## CoAgAl(1 0 0) slab (I4mm), 8.7 Å thick film
PBEsol results
surface energy per unit area: 1.79 J m⁻²